[r2SCAN] intermetallic ZrAuIn (space group #216): conventional cell volume = 270.5 Å³, number of atoms in the cell = 12
[r2SCAN] KCr3Se2S3 (space group C2/m): conventional cell volume (36 atoms) = 738.7 Å³
[HSE06] brownmillerite-type Al2Ca2O5: conventional cell volume = 406.1 Å³, number of formula units Z = 4
[TM] thorium rhodium arsenide ThRhAs (space group #215): conventional cell volume = 264.5 Å³, number of atoms in the cell = 12